First-principles data

Nb2InC MAX phase in P63/mmc was studied in r2SCAN, where its 300 K resistivity of 8-nm-wide square nanowires from r2SCAN, corrected for spin-orbit interaction where applicable equals 32.7 μΩ-cm, its Drude relaxation time at 300 K (r2SCAN, with any spin-orbit correction) equals 11.3 fs, its r2SCAN Ziman electron-phonon resistivity at 77 K, SOC-corrected where applicable equals 2.82 μΩ-cm, its bare plasma frequency from the r2SCAN functional, after any correction for spin-orbit effects equals 4.24 eV, its d ln ρ_e-ph/dT at T = 300 K (r2SCAN, SOC-corrected where applicable) equals 0.402 % per K and its ratio of the largest to the smallest principal resistivity equals 2.03. Within r2SCAN, LiNiGaAl in F-43m (spin-orbit: if heavy) is found to have a 300 K resistivity of 8-nm-wide square nanowires from r2SCAN, corrected for spin-orbit interaction where applicable of 15.6 μΩ-cm. Within r2SCAN, Sc4AlN3 in P6_3/mmc is found to have a 300 K resistivity of 8-nm-wide square nanowires from r2SCAN, corrected for spin-orbit interaction where applicable of 31.2 μΩ-cm, a Drude relaxation time at 300 K (r2SCAN, with any spin-orbit correction) of 13.1 fs, a r2SCAN Ziman electron-phonon resistivity at 77 K, SOC-corrected where applicable of 4.00 μΩ-cm, a bare plasma frequency from the r2SCAN functional, after any correction for spin-orbit effects of 3.72 eV, a phonon-limited TCR at 300 K of 0.387 % per K and a resistivity anisotropy ρ_max/ρ_min (r2SCAN, with any spin-orbit correction) of 16.86. Within r2SCAN, Li3Co4Si8 in Pm-3m (spin-orbit: if heavy) is found to have a 300 K resistivity of 8-nm-wide square nanowires from r2SCAN, corrected for spin-orbit interaction where applicable of 34.7 μΩ-cm. Within r2SCAN, NiGaGe in F-43m (spin-orbit: if heavy) is found to have a 300 K resistivity of 8-nm-wide square nanowires from r2SCAN, corrected for spin-orbit interaction where applicable of 17.8 μΩ-cm.